r2SCAN gives InZn$_3$Ba$_4$ (space group I4/mmm) a resistivity times mean free path along worst axis of 22.1 ×10⁻¹⁶ Ω m².
r2SCAN predicts that AlPt$_3$Si$_5$ (space group C2/c) has a resistivity times mean free path along worst axis of 23.1 ×10⁻¹⁶ Ω m².
r2SCAN gives BiGaPt$_5$ (space group P4/mmm) a resistivity times mean free path along worst axis of 37.6 ×10⁻¹⁶ Ω m².
r2SCAN gives RuNi$_3$Ca$_2$P$_4$ (space group P$\bar{4}$m2) a resistivity times mean free path along worst axis of 58.5 ×10⁻¹⁶ Ω m².
r2SCAN predicts that hexagonal Hf4ZnSnN2 (space group P-6m2, #187) has a resistivity times mean free path along worst axis of 70.2 ×10⁻¹⁶ Ω m².
r2SCAN predicts that Zr$_2$SiAsS$_2$ (space group P$\bar{4}$m2) has a resistivity times mean free path along worst axis of 104 ×10⁻¹⁶ Ω m².
r2SCAN predicts that Al$_3$Ir$_2$Y$_2$ (space group C2/m) has a resistivity times mean free path along worst axis of 23.1 ×10⁻¹⁶ Ω m².
r2SCAN predicts that Dy3Ni19B10 (space group C2/m) has a resistivity times mean free path along worst axis of 26.6 ×10⁻¹⁶ Ω m².